Q: What does DFT-r2SCAN give for a neutral O vacancy in TlPbRu2O7 (Imma)?
A: The change of the net moment by a vacancy is 0.00 μB.

Q: What does DFT-r2SCAN give for a neutral Sc vacancy in ScSbS3 (Pnma)?
A: The change of the net moment by a vacancy is 1 μB.

Task: estimate the DFT-r2SCAN result for a neutral O-site vacancy (VO) in NbO(AsO$_4$) (Pnma).
Answer: change of the net moment by a vacancy 0.00 μB

Task: estimate the DFT-r2SCAN result for a neutral S-site vacancy (VS) in BaAg$_2$SnS$_4$ (I222).
Answer: change of the net moment by a vacancy 0.00 μB

Task: estimate the r2SCAN+rVV10 result for a neutral O-site vacancy (VO) in lanarkite-type lead oxymolybdate.
Answer: change of the net moment by a vacancy 0.00 μB

Q: What does DFT-r2SCAN give for a neutral O vacancy in In11Sb3O24 (P1)?
A: The change of the net moment by a vacancy is 0.00 μB.

Q: What does DFT-r2SCAN give for a neutral O-site vacancy (VO) in larnite (C2S)?
A: The change of the net moment by a vacancy is 0.00 μB.

Q: What does r2SCAN+rVV10 give for a neutral Te-site vacancy (VTe) in Ba$_9$Hg$_2$Te$_9$ (I4/mmm)?
A: The change of the net moment by a vacancy is 0.08 μB.

Task: estimate the r2SCAN+rVV10 result for a neutral Se vacancy in CdGaAl3Sb4Se (R3m).
Answer: change of the net moment by a vacancy 0.00 μB

Task: estimate the r2SCAN+rVV10 result for a neutral Ag vacancy in Cs12LiAg5BiTa5Te20Se4 (F222).
Answer: change of the net moment by a vacancy 0.79 μB

Q: What does DFT-r2SCAN give for a neutral Ni-site vacancy (VNi) in Fe$_{17}$Ni$_{12}$ (I-43m)?
A: The change of the net moment by a vacancy is -0.11 μB.

Q: What does DFT-r2SCAN give for a neutral Rh-site vacancy (VRh) in RhSnS (P2$_1$/c)?
A: The change of the net moment by a vacancy is 0.94 μB.

Q: What does DFT-r2SCAN give for a neutral Ca-site vacancy (VCa) in Ca$_4$Ag$_3$Zn (Pmm2)?
A: The change of the net moment by a vacancy is 0.00 μB.

Q: What does DFT-r2SCAN give for a neutral W-site vacancy (VW) in Ba$_3$W$_2$O$_9$ (R-3c)?
A: The change of the net moment by a vacancy is 0.00 μB.

Task: estimate the DFT-r2SCAN result for a neutral O vacancy in Ag8Ir8O27 (Pm).
Answer: change of the net moment by a vacancy 1.39 μB

Task: estimate the DFT-r2SCAN result for a neutral O-site vacancy (VO) in Ba$_3$SrTh$_4$O$_{12}$ (R3c).
Answer: change of the net moment by a vacancy 0.00 μB

Q: What does DFT-r2SCAN give for a neutral Mg-site vacancy (VMg) in Na$_2$MgPt$_3$ (P6$_3$/mmc)?
A: The change of the net moment by a vacancy is 0.00 μB.

Task: estimate the DFT-r2SCAN result for a neutral O vacancy in Ba2CuRuO6 (P4/mmm).
Answer: change of the net moment by a vacancy 1.33 μB

Task: estimate the DFT-PBEsol result for a neutral O-site vacancy (VO) in cubic BaOsO$_3$.
Answer: change of the net moment by a vacancy 0.00 μB

Q: What does DFT-r2SCAN give for a neutral Nb-site vacancy (VNb) in A15 Nb$_3$Pt (Pm-3n)?
A: The change of the net moment by a vacancy is 0.00 μB.